Calculated properties

SnGeTe2 (R3m) by HSE06 + spin-orbit coupling -> undoped Seebeck coefficient (a, 300 K) 7 μV/K, undoped Seebeck coefficient (a, 600 K) -36 μV/K, undoped Seebeck coefficient (a, 900 K) -49 μV/K, undoped Seebeck coefficient (c, 300 K) -195 μV/K, undoped Seebeck coefficient (c, 600 K) -210 μV/K, undoped Seebeck coefficient (c, 900 K) -206 μV/K
Li2BaMg2Ge2 (R-3m) by r²SCAN + spin-orbit coupling (remark: The undoped crystal's own electrons and holes change the coefficient by 10 μV/K or more up to 10²⁰ per cm³ at 300 K, up to 10²⁰ at 600 K and up to 10²⁰ at 900 K, and the second set's often at heavier doping and lower temperature too. Those values, of which some even have their sign reversed, hang on the overlap, and on giving electrons and holes the same relaxation time. r2SCAN can close a real gap. HSE06 gives these bands no gap) -> undoped Seebeck coefficient (a, 300 K) -4 μV/K, undoped Seebeck coefficient (a, 600 K) 2 μV/K, undoped Seebeck coefficient (a, 900 K) 4 μV/K, undoped Seebeck coefficient (c, 300 K) -91 μV/K, undoped Seebeck coefficient (c, 600 K) -114 μV/K, undoped Seebeck coefficient (c, 900 K) -124 μV/K
DyMoB4 (Pbam) by HSE06 hybrid DFT -> undoped Seebeck coefficient (c, 300 K) 360 μV/K, undoped Seebeck coefficient (c, 600 K) 216 μV/K, undoped Seebeck coefficient (c, 900 K) 147 μV/K
ZnSnSbAs (R3m) by r²SCAN + spin-orbit coupling (remark: The undoped crystal's own electrons and holes change the coefficient by 10 μV/K or more up to 10¹⁹ per cm³ at 300 K, up to 10²⁰ at 600 K and up to 10²⁰ at 900 K, and the second set's often at heavier doping and lower temperature too. Those values, of which some even have their sign reversed, hang on the overlap, and on giving electrons and holes the same relaxation time. r2SCAN can close a real gap. HSE06 gives these bands a gap of 0.24 eV) -> undoped Seebeck coefficient (a, 300 K) 1 μV/K, undoped Seebeck coefficient (a, 600 K) -15 μV/K, undoped Seebeck coefficient (a, 900 K) -15 μV/K, undoped Seebeck coefficient (c, 300 K) -197 μV/K, undoped Seebeck coefficient (c, 600 K) -180 μV/K, undoped Seebeck coefficient (c, 900 K) -167 μV/K
CuMg2GaSe4 (I-42m) by r²SCAN + spin-orbit coupling -> undoped Seebeck coefficient (a, 900 K) -682 μV/K, undoped Seebeck coefficient (c, 900 K) -715 μV/K
Ge4Te3S (P2/c) by r²SCAN + spin-orbit coupling (remark: The undoped crystal's own electrons and holes change the coefficient by 10 μV/K or more up to 10¹⁸ per cm³ at 600 K and up to 10¹⁹ at 900 K, and the second set's often at heavier doping and lower temperature too. Those values hang on the gap, and on giving electrons and holes the same relaxation time. r2SCAN usually makes a gap too narrow. HSE06 gives these bands a gap of 0.65 eV) -> undoped Seebeck coefficient (best conducting, 300 K) 20 μV/K, undoped Seebeck coefficient (best conducting, 600 K) 24 μV/K, undoped Seebeck coefficient (best conducting, 900 K) 23 μV/K, undoped Seebeck coefficient (second, 300 K) 346 μV/K, undoped Seebeck coefficient (second, 600 K) 218 μV/K, undoped Seebeck coefficient (second, 900 K) 176 μV/K
1T-ZrTe2 by r²SCAN + spin-orbit coupling (remark: The undoped crystal's own electrons and holes change the coefficient by 10 μV/K or more up to 10²⁰ per cm³ at 300 K, up to 10²¹ at 600 K and up to 10²¹ at 900 K, and the second set's often at heavier doping and lower temperature too. Those values, of which some even have their sign reversed, hang on the overlap, and on giving electrons and holes the same relaxation time. r2SCAN can close a real gap. HSE06 gives these bands no gap) -> undoped Seebeck coefficient (a, 300 K) -20 μV/K, undoped Seebeck coefficient (a, 600 K) -36 μV/K, undoped Seebeck coefficient (a, 900 K) -44 μV/K, undoped Seebeck coefficient (c, 300 K) 3 μV/K, undoped Seebeck coefficient (c, 600 K) 10 μV/K, undoped Seebeck coefficient (c, 900 K) 19 μV/K
HoTe3 (Cmcm) by r²SCAN + spin-orbit coupling (remark: The undoped crystal's own electrons and holes change the coefficient by 10 μV/K or more up to 10²¹ per cm³ at 300 K, up to 10²¹ at 600 K and up to 10²¹ at 900 K, and the second set's often at heavier doping and lower temperature too. Those values, of which some even have their sign reversed, hang on the overlap, and on giving electrons and holes the same relaxation time. r2SCAN can close a real gap) -> undoped Seebeck coefficient (c, 300 K) -4 μV/K, undoped Seebeck coefficient (c, 600 K) -6 μV/K, undoped Seebeck coefficient (c, 900 K) -9 μV/K